Computed values

formula & symmetry & case & theory & remark & result \\
\hline
AgSO3F & P2_1 & oxygen antisite on the fluorine site, at (0.26, 0.12, 0.53), Wyckoff 2a & r2SCAN with HSE06 band edges & further charges may be stable & number of unpaired electrons in the 0 charge state 1; number of unpaired electrons in the -1 charge state 0.00 \\
GaAl3N4 & P-43m & nitrogen antisite on the gallium site & r2SCAN with HSE06 band edges & - & number of unpaired electrons in the +2 charge state 0.00; number of unpaired electrons in the +1 charge state 1; number of unpaired electrons in the 0 charge state 0.00; number of unpaired electrons in the -1 charge state 1; number of unpaired electrons in the -2 charge state 0.00 \\
B1 AlN & - & titanium at the aluminum position & r2SCAN with HSE06 band edges & - & number of unpaired electrons in the +1 charge state 0.00; number of unpaired electrons in the 0 charge state 1; number of unpaired electrons in the -1 charge state 2; number of unpaired electrons in the -2 charge state 3 \\
monoclinic HfO2 & P21/c & Ag on Hf's site & r2SCAN with HSE06 band edges & - & number of unpaired electrons in the +1 charge state 0.00; number of unpaired electrons in the 0 charge state 1; number of unpaired electrons in the -1 charge state 0.00; number of unpaired electrons in the -2 charge state 1; number of unpaired electrons in the -3 charge state 0.00 \\
HgIn4P4S & R3m & Ni on In's site, site 3a at 0 0 0.4 & r2SCAN+rVV10 with HSE06 band edges & - & number of unpaired electrons in the +1 charge state 2; number of unpaired electrons in the -1 charge state 2 \\
NaP & P2_12_12_1 & oxygen at the phosphorus position, at (0.15, 0.18, 0.12), Wyckoff 4a & r2SCAN with HSE06 band edges & - & number of unpaired electrons in the +1 charge state 0.00; number of unpaired electrons in the 0 charge state 1; number of unpaired electrons in the -1 charge state 0.00 \\
MgCdO2 & R-3m & nitrogen at the oxygen position & r2SCAN with HSE06 band edges & - & number of unpaired electrons in the +1 charge state 2; number of unpaired electrons in the 0 charge state 1; number of unpaired electrons in the -1 charge state 0.00 \\
AgMnO4 & P2_1/c & oxygen-site vacancy, on the 4e position, fractional coordinates 0.2, 0.65, 0.09 & r2SCAN with HSE06 band edges & further charges may be stable & number of unpaired electrons in the +2 charge state 0.00; number of unpaired electrons in the +1 charge state 1; number of unpaired electrons in the 0 charge state 0.00 \\
Cs5Nb2S4Cl9 & Immm & O on Cl's site, site 8l at 0 0.25 0.13 & r2SCAN+rVV10 with HSE06 band edges & - & number of unpaired electrons in the +1 charge state 0.00; number of unpaired electrons in the 0 charge state 1; number of unpaired electrons in the -1 charge state 0.00 \\
2H-WSe2 & P6_3/mmc & indium at the tungsten position & r2SCAN+rVV10 with HSE06 band edges & further charges may be stable & number of unpaired electrons in the 0 charge state 1 \\
CsGaSe3 & P21/c & N on Se's site, site 4e at 0.05 0.68 0.86 & r2SCAN+rVV10 with HSE06 band edges & - & number of unpaired electrons in the 0 charge state 1; number of unpaired electrons in the -1 charge state 0.00 \\
Ba2InNbO6 & Fm-3m & O vacancy & r2SCAN with HSE06 band edges & further charges may be stable & number of unpaired electrons in the +2 charge state 0.00; number of unpaired electrons in the 0 charge state 0.00; number of unpaired electrons in the -1 charge state 1; number of unpaired electrons in the -2 charge state 2 \\
CsCuS4 & P2_12_12_1 & nitrogen at the sulfur position, at (0.15, 0.36, 0.85), Wyckoff 4a & r2SCAN+rVV10 with HSE06 band edges & - & number of unpaired electrons in the +1 charge state 0.00; number of unpaired electrons in the 0 charge state 1; number of unpaired electrons in the -1 charge state 0.00 \\
spinel Si3N4 & - & nitrogen self-interstitial & r2SCAN with HSE06 band edges & further charges may be stable & number of unpaired electrons in the +3 charge state 0.00; number of unpaired electrons in the +1 charge state 0.00; number of unpaired electrons in the 0 charge state 1; number of unpaired electrons in the -1 charge state 0.00 \\
tungstenite (WS2) & P6_3/mmc & carbon at the sulfur position & r2SCAN+rVV10 with HSE06 band edges & further charges may be stable & number of unpaired electrons in the 0 charge state 0.00; number of unpaired electrons in the -1 charge state 1 \\
SrSb2F12 & P-1 & silicon at the antimony position & r2SCAN+rVV10 with HSE06 band edges & further charges may be stable & number of unpaired electrons in the 0 charge state 1; number of unpaired electrons in the -1 charge state 0.00 \\